La₂Pd₂SiP (P-6m2) / r²SCAN / σ_abs/V for a small spherical nanoparticle in water at λ = 400–700 nm 18 μm²/μm³ / σ_abs/V for a small spherical nanoparticle in water at λ = 700–1350 nm 7.5 μm²/μm³
Ra2LaAmO6 (I4/m) / r²SCAN / electron effective mass m* 22.00 m_e
ZrAuCu4 (P6/mmm) / GGA-PBEsol / DOS within ~0.2 eV of EF 0.515 states/eV per atom / Hill-averaged shear modulus GH 51.32 GPa / modulus of elasticity (Hill average) 138.5 GPa / C11 241.5 GPa / C12 122.7 GPa / C13 117.0 GPa
Zr5Al4 (P63/mcm), Sn substituting for Al (13-fold site), 1 in 16 / MS-B86bl / DOS within ~0.4 eV of EF 0.849 states/eV per atom